MgLa4Zn (space group P4/mmm) | AM05 | unit-cell volume: 178.4 Å³ | number of formula units Z: 1